Calculated properties

Formula, Symmetry, Case, Functional, Remark, Result
MgZnTe2, Pna21, -, r2SCAN+rVV10, -, vibrational free energy at 50 K 25 meV atom⁻¹; vibrational free energy at 100 K 19 meV atom⁻¹; vibrational free energy at 200 K -5 meV atom⁻¹; vibrational free energy at 298 K -41 meV atom⁻¹; vibrational free energy at 600 K -194 meV atom⁻¹; vibrational free energy at 1000 K -457 meV atom⁻¹
ScSbSe3, P21/m, -, r2SCAN+rVV10, -, E above hull 27 meV atom⁻¹; cohesive energy 4.13 eV per atom; density 5.10 g/cm³; formation enthalpy with spin-orbit coupling -1.101 eV per atom
barium platinum oxide BaPt2O6, P-31m, "(10-12) slab, O-terminated, with Pt beneath", r2SCAN, -, vacuum work function 5.79 eV
magnesium zinc oxide MgZn3O4, Pmn21, "Li on the Zn site (LiZn), 4b site (0.25, 0.33, 0.5), under growth conditions most favorable to the defect", r2SCAN with HSE06 band edges, further charges may be stable, defect formation energy at the valence band maximum (q = +1) 2.40 eV; defect formation energy at the valence band maximum (q = 0) 1.63 eV; defect formation energy at the valence band maximum (q = -1) 2.44 eV
lanthanum magnesium zinc sulfide La2MgZnS5, Cmc21, "(0 1 0) slab, S-terminated, with S beneath, from the bulk band edges", r2SCAN, -, surface EA 4.64 eV
Sr2ZnTe3, Pnma, -, HSE06, -, theoretical E_g 2.16 eV
Mg15Cu intermetallic, P-6m2, -, r2SCAN, -, mean atoms-in-molecules (AIM) charge on Cu -2.65 e
Ag2BeSe4Si, I-4, P on the Si site (PSi), r2SCAN with HSE06 band edges, -, "E_ZPL (hole capture, initial charge 0) 1.47 eV; structural relaxation energy after a defect of charge 0 captures a hole 0.38 eV; ⟨ħω⟩ (h⁺ capture, initial q = 0) 27 meV; S (Huang–Rhys, lower bound) for h⁺ capture at q = 0 13.8; classical nonradiative hole-trapping barrier (defect charge 0 before capture) 0.78 eV; luminescence band maximum for radiative capture of a hole by the defect with charge 0 1.09 eV"
non-crystalline Si57C43 (2.589 g/cc), -, -, r2SCAN+rVV10, a learned potential made the glass, Cahill-Watson-Pohl minimum thermal conductivity at T = 300 K 1.5 W/(m·K); Cahill–Pohl κ_min in the high-temperature limit 2.1 W/(m·K); speed of sound (longitudinal) 9.33 km s⁻¹; transverse acoustic velocity 5.97 km s⁻¹
Rb2Hg3S4, Ibam, -, r2SCAN+rVV10, -, E above hull 0.0 meV atom⁻¹; cohesive energy 2.51 eV per atom; density 6.10 g/cm³; formation enthalpy with spin-orbit coupling -0.721 eV per atom
pyrochlore Lu2O7V2, -, -, r2SCAN, -, theoretical E_g 0.00 eV
Ta2Nb6W intermetallic, P-1, -, r2SCAN, -, "unscreened Drude plasma frequency ħω_p 6.88 eV; minimum principal-axis bare plasma energy ħω_p,min 6.65 eV; lowest plasmon frequency 10.36 eV; plasmonic quality factor −ε_1/ε_2 at 633 nm 0.09; solar absorptance of an opaque sample 31 %; daylight transmittance of a 10 nm film 23 %"
HgC4N2H4Cl2, C2/m, -, r2SCAN+rVV10, -, electron effective mass m* 1.80 mₑ
V3Pd, Cmmm, -, r2SCAN, -, density of electronic states at ε_F 0.87 per eV per atom
clinoenstatite (MgSiO3), P21/c, "Ni on Mg's site, site 4e at 0.25 0.65 0.47, in the growth that favours it most", r2SCAN with HSE06 band edges, further charges may be stable, defect formation energy at the valence band maximum (q = 0) 0.21 eV; defect formation energy at the valence band maximum (q = -1) 6.55 eV; defect formation energy at the valence band maximum (q = -2) 12.88 eV
Ba2CaCu3F14, C2/c, -, r2SCAN, -, average volume per atom 13.2 Å^3/atom
Cu2CdSiS4(010) with a La2SiO5(10-1) overlayer, -, -, r2SCAN+rVV10, -, ideal work of separation (W_sep) 0.44 J/m2; shortest nearest-neighbour distance across the interface 2.03 Å; interfacial dipole -0.56 eV
Ag2GeO3, P212121, -, r2SCAN, -, ion-clamped dielectric constant 5.36; ε_0 − ε_∞ 4.23; real part of the refractive index 2.32; birefringence Δn 0.135; reflectivity below the band gap 0.157; electronic contribution to the polarizability 12.2 Å³ per formula unit
V4Co4SiGe3, P-43m, at 4 GPa, SevenNet-0 (machine-learned potential), -, wavenumber of the lowest-lying optical phonon at the Brillouin zone centre (negative if imaginary) 105.6 cm^-1
cobalt gallium aluminum oxide CoGaAlO4, P4122, -, r2SCAN+U, -, absolute value of the nuclear quadrupole coupling constant of gallium 12.1 MHz; highest pure quadrupole resonance frequency of gallium 6.04 MHz; V_zz(Al) -0.71 ×10²¹ V/m²; Al-site field-gradient asymmetry parameter 0.09; absolute value of the nuclear quadrupole coupling constant of aluminum 2.53 MHz; highest pure quadrupole resonance frequency of aluminum 0.759 MHz
LaMg12, I4/mmm, -, r2SCAN, -, number of interstitial electrons per formula unit 7.93
Sc3Zr2Zn intermetallic, P4/mmm, -, r2SCAN, -, plasma frequency ω_p 2.07 eV; square root of the mean-square Fermi velocity 2.16 ×10⁵ m/s; bulk resistivity × electron mean free path 27.7 ×10⁻¹⁶ Ω m²; lowest plasma frequency ω_p 1.42 eV; highest plasma frequency ω_p in any direction 2.33 eV; ρλ along the most favorable axis 22.2 ×10⁻¹⁶ Ω m²
B7H8O16Sm, P-1, -, r2SCAN+rVV10, -, hole eff. mass (16° from bc-plane normal) 4.3 mₑ; effective hole mass along a direction 13 degrees from the crystallographic b axis 16 mₑ
P2SeZr, Pm, -, r2SCAN+rVV10, -, density of electronic states at ε_F 0.059 per eV per atom
lanthanum indium selenide LaInSe2, Amm2, -, r2SCAN+rVV10, -, absolute value of the nuclear quadrupole coupling constant of indium 314 MHz; highest pure quadrupole resonance frequency of indium 52.2 MHz
NiRuZnAl, F-43m, -, r2SCAN, -, density of electronic states at ε_F 0.35 per eV per atom
SSb4SeTe4, -, "2D sheet, ε = +2% along the shortest lattice translation, zero transverse strain", CHGNet 0.3.0 (machine-learned potential), -, strain energy per atom 0.465 meV atom⁻¹; 2D uniaxial stress σ (positive in tension) 0.238 N/m
AgCu3In4Te8, P1, -, r2SCAN+rVV10 and r2SCAN, signs depend on the cell's orientation, e31 component of the piezoelectric stress tensor 0.00 C/m2; e32 component of the piezoelectric stress tensor 0.00 C/m2; e33 component of the piezoelectric stress tensor 0.00 C/m2; e34 component of the piezoelectric stress tensor 0.00 C/m2; e35 component of the piezoelectric stress tensor -0.04 C/m2; e36 component of the piezoelectric stress tensor -0.01 C/m2
Al7BN8, Cm, "V on Al's site, site 4b at 0.34 0.24 0.17", r2SCAN with HSE06 band edges, -, "E_ZPL (hole capture, initial charge 0) 2.61 eV; structural relaxation energy after a defect of charge 0 captures a hole 0.80 eV; ⟨ħω⟩ (h⁺ capture, initial q = 0) 84 meV; S (Huang–Rhys, lower bound) for h⁺ capture at q = 0 9.5; luminescence band maximum for radiative capture of a hole by the defect with charge 0 1.80 eV"
MoFePt2 intermetallic, P4/mmm, -, LDA, -, ΔH_f -0.26 eV per atom
ruthenium nitride RuN2, Pnnm, -, PBEsol+SOC, -, electronic DOS in a window of about ±0.2 eV centered on the Fermi energy 0.406 states/eV per atom
monolayer CdBr2 stacked on monolayer phosphorene, -, -, r2SCAN+rVV10, -, E_bind 12.7 meV/Å²; interlayer distance d 3.57 Å; interfacial dipole -0.0782 eV